{"compound": "cubic VTc", "space_group": "Pm-3m", "method": "PET-OMat, by thermodynamic integration", "melting temperature from a universal interatomic potential [K]": 2154, "uMLIP-predicted latent heat of melting [kJ/mol]": 85.6, "ΔV_fus/V from a universal MLIP [%]": 6.3}
{"compound": "Cu3Ti-type Cu3Sn", "method": "PET-MAD, by thermodynamic integration", "melting temperature from a universal interatomic potential [K]": 823, "uMLIP-predicted latent heat of melting [kJ/mol]": 37.2, "ΔV_fus/V from a universal MLIP [%]": 5.9, "measured": "Cu3Sn (Cmcm): melting point = 700 °C (approximate, after solid-state transition at 676 C)"}
{"compound": "hexagonal Zr5GaSb3", "space_group": "P63/mcm", "method": "PET-MAD, by thermodynamic integration", "melting temperature from a universal interatomic potential [K]": 2076, "uMLIP-predicted latent heat of melting [kJ/mol]": 319.5, "ΔV_fus/V from a universal MLIP [%]": 10.6}
{"compound": "hexagonal Sc2Al", "space_group": "P63/mmc", "method": "PET-OMat, by thermodynamic integration", "melting temperature from a universal interatomic potential [K]": 1485, "uMLIP-predicted latent heat of melting [kJ/mol]": 56.4, "ΔV_fus/V from a universal MLIP [%]": 4.1}
{"compound": "tetragonal iron trigallide (FeGa3)", "space_group": "P42/mnm", "method": "PET-OMat, by thermodynamic integration", "melting temperature from a universal interatomic potential [K]": 1119, "uMLIP-predicted latent heat of melting [kJ/mol]": 99.2, "ΔV_fus/V from a universal MLIP [%]": 8.9, "measured": "melting point = 834 °C (incongruent)"}
{"compound": "rhombohedral Sc2PdSb2", "space_group": "R3m", "method": "PET-MAD, by thermodynamic integration", "melting temperature from a universal interatomic potential [K]": 1696, "uMLIP-predicted latent heat of melting [kJ/mol]": 144.5, "ΔV_fus/V from a universal MLIP [%]": 1.5}
{"compound": "monoclinic Zr2CuGe2", "space_group": "C2/m", "method": "PET-MAD, by thermodynamic integration", "melting temperature from a universal interatomic potential [K]": 1768, "uMLIP-predicted latent heat of melting [kJ/mol]": 136.0, "ΔV_fus/V from a universal MLIP [%]": 6.3}
{"compound": "L12 ScGa3", "method": "PET-MAD, by thermodynamic integration", "melting temperature from a universal interatomic potential [K]": 1192, "uMLIP-predicted latent heat of melting [kJ/mol]": 68.8, "ΔV_fus/V from a universal MLIP [%]": 8.4}